Computed values

AlPtRuTi (P4mm) by vdW-DF-cx => cell volume 57.87 Å³, number of atoms in the cell 4
CsNa₄H₅ (R-3m) by PET-MAD-S 1.6 (machine-learned potential) => unit cell volume (hexagonal axes) 510.3 Å³, number of formula units Z 3, volume per atom 17.01 Å³
AlMoSc (Imma) by r²SCAN => cell volume 215.6 Å³, number of formula units Z 4
V2Fe2BiAs (P-4m2) by optB88-vdW => unit cell volume (Z = 1) 94.48 Å³, volume per atom 15.75 Å³
ZrLu₃Te₄ (Pm-3m) by r²SCAN => unit cell volume (Z = 1) 214.5 Å³, volume per atom 26.81 Å³
MoVAl (I4mm) by LAK => cell volume (Z = 2) 90.85 Å³, volume per atom 15.14 Å³
MoWAc₂N₆ (P4mm) by r²SCAN => volume of the unit cell 137.0 Å³, number of atoms in the cell 10
AlIr₂W (P4/mmm) by PET-MAD-S 1.6 (machine-learned potential) => unit cell volume 56.97 Å³, number of formula units Z 1
LiAl3GeSb2 (P3m1) by r²SCAN => volume of the conventional unit cell 170.7 Å³, number of atoms in the cell 7
Ni3Al (Fm-3m) by SevenNet-0 (machine-learned potential) => conventional cell volume 182.1 Å³, number of formula units Z 4
Co₅W (P-62m) by HISS (remark: doubtful: the cell isn't fully relaxed) => volume of the unit cell (Z = 1) 78.49 Å³
elemental silver (R-3m) by r²SCAN => unit-cell volume (hexagonal axes) 156.1 Å³, number of atoms in the cell 9